DFT results

Cs2LiBiCl6 in Fm-3m was studied in r²SCAN+rVV10, where its Bader volume averaged over Cs sites equals 37.2 Å^3, its Bader volume averaged over Li sites equals 3.7 Å^3, its Bader volume averaged over Bi sites equals 19.4 Å^3 and its Bader volume averaged over Cl sites equals 31.9 Å^3. Within r2SCAN, Y2ScGa9 in P4/mmm is found to have a Bader volume averaged over Y sites of 15.1 Å^3, a Bader volume averaged over Sc sites of 11.5 Å^3 and a Bader volume averaged over Ga sites of 20.0 Å^3.